{"formula": "NaCd2GaO4", "sg": "I-42m", "xc": "vdW-DF3-opt1", "unit cell volume (16 atoms) [Å³]": 230.9}
{"formula": "WPt2Cu", "sg": "Cmmm", "xc": "EAM (force field)", "unit cell volume [Å³]": 117.8, "number of formula units Z": 2, "volume per atom [Å³]": 14.73}
{"formula": "PtCuAl2", "sg": "P4mm", "xc": "PET-OMat-S (machine-learned potential)", "unit cell volume (Z = 1) [Å³]": 58.24, "volume per atom [Å³]": 14.56}
{"formula": "Sr6Au2In", "sg": "Immm", "xc": "r2SCAN", "unit cell volume (Z = 4) [Å³]": 1336}
{"formula": "NaLaTe2", "sg": "R3m", "xc": "WC", "unit cell volume (hexagonal axes, 12 atoms) [Å³]": 417.9}
{"formula": "Ni9AlSn2", "sg": "P4/mmm", "xc": "MACE-MPA-0 (machine-learned potential)", "unit cell volume (Z = 1) [Å³]": 148.4, "volume per atom [Å³]": 12.37}
{"formula": "Cd5SSe2Te2", "sg": "Imm2", "xc": "PET-OMAD-S+D3(BJ) (machine-learned potential)", "unit cell volume [Å³]": 574.6, "number of formula units Z": 2}
{"formula": "Cu2SiS3", "sg": "Imm2", "xc": "r2SCAN+rVV10", "unit cell volume (Z = 2) [Å³]": 206.9, "volume per atom [Å³]": 17.24}
{"formula": "CdTiO3", "sg": "R3c", "xc": "MACE-MPA-0 (machine-learned potential)", "unit cell volume (hexagonal axes, Z = 6) [Å³]": 352.6}
{"formula": "cubic antiperovskite Sr3NSb", "xc": "LAK", "unit cell volume (Z = 1) [Å³]": 143.4}
{"formula": "Zn2HfSnO6", "sg": "R3", "xc": "SevenNet-0 (machine-learned potential)", "unit cell volume (hexagonal axes) [Å³]": 354.0, "number of atoms in the cell": 30}
{"formula": "RbNa2Bi", "sg": "Pmmn", "xc": "r2SCAN+rVV10", "unit cell volume [Å³]": 297.4, "number of atoms in the cell": 8}
{"formula": "Ag2CdZn3AlGaS8", "sg": "P1", "xc": "r2SCAN", "unit cell volume [Å³]": 338.7, "number of formula units Z": 1, "volume per atom [Å³]": 21.17}
{"formula": "Cs2CuCl4", "sg": "Pnma", "xc": "rVV10", "unit cell volume [Å³]": 889.3, "number of formula units Z": 4}
{"formula": "Rb2SnAs2", "sg": "Ibam", "xc": "r2SCAN", "unit cell volume (Z = 4) [Å³]": 737.4}
{"formula": "CoIr2Cu3Al3", "sg": "Fmm2", "xc": "r2SCAN", "unit cell volume (Z = 4) [Å³]": 454.3}
{"formula": "Se", "sg": "P3221", "xc": "rVV10", "unit cell volume [Å³]": 256.9, "number of atoms in the cell": 9}
{"formula": "In2MnZnF6", "sg": "Fm-3m", "xc": "LDA+U", "unit cell volume [Å³]": 550.0, "number of formula units Z": 4}
{"formula": "Ag2SnTe2", "sg": "P-3m1", "xc": "r2SCAN+rVV10", "unit cell volume (5 atoms) [Å³]": 135.8}
{"formula": "ScInTe3", "sg": "R3m", "xc": "r2SCAN+rVV10", "unit cell volume (hexagonal axes) [Å³]": 463.6, "number of formula units Z": 3}
{"formula": "LaY3TeSe3At4", "sg": "Cm", "xc": "HSE06+D3(BJ)", "unit cell volume [Å³]": 837.5, "number of atoms in the cell": 24}
{"formula": "Hf3ZrTa8Sb3As", "sg": "Pmm2", "xc": "r2SCAN", "unit cell volume [Å³]": 311.7, "number of atoms in the cell": 16}
{"formula": "Hf5W4", "sg": "P-3m1", "xc": "PET-OMat-S (machine-learned potential)", "unit cell volume (Z = 1) [Å³]": 172.4}
{"formula": "Na2HfCl4Br2", "sg": "C2/m", "xc": "HSE06", "unit cell volume [Å³]": 575.7, "number of formula units Z": 2}
{"formula": "beta-V2O5", "sg": "P21/m", "xc": "CHGNet 0.3.0+D3(BJ) (machine-learned potential)", "unit cell volume [Å³]": 157.4, "number of formula units Z": 2}
{"formula": "CdIrSn2", "sg": "Cmcm", "xc": "PBEsol", "unit cell volume [Å³]": 328.6, "number of atoms in the cell": 16}
{"formula": "Cs3Cu2I5", "sg": "Pnma", "xc": "r2SCAN+D3", "unit cell volume (Z = 4) [Å³]": 1678}
{"formula": "ScPd2Ga", "sg": "P63/mmc", "xc": "PET-OMat-S (machine-learned potential)", "unit cell volume (8 atoms) [Å³]": 139.6}
{"formula": "LiFeC2O6", "sg": "R32", "xc": "PET-OMat-S (machine-learned potential)", "unit cell volume (hexagonal axes) [Å³]": 302.6, "number of atoms in the cell": 30, "volume per atom [Å³]": 10.09}
{"formula": "hexagonal Laves phase TaCr2", "xc": "r2SCAN", "unit cell volume [Å³]": 164.1, "number of atoms in the cell": 12}
{"formula": "Sr4CuAuBi2", "sg": "P4/mmm", "xc": "optB88-vdW", "unit cell volume [Å³]": 251.2, "number of formula units Z": 1}
{"formula": "InPO4", "sg": "I-4", "xc": "r2SCAN", "unit cell volume [Å³]": 207.8, "number of formula units Z": 2, "volume per atom [Å³]": 17.31}